{"compound": "Zr3IrCo2", "space_group": "P-3m1", "method": "PBEsol+DMFT", "remark": "not the ground state", "electronic specific heat coefficient [mJ/(mol K²)]": 28.044}
{"compound": "NiTi2S4", "space_group": "C2/m", "system": "under 2 GPa", "method": "PBEsol+DMFT", "electronic specific heat coefficient [mJ/(mol K²)]": 5.565}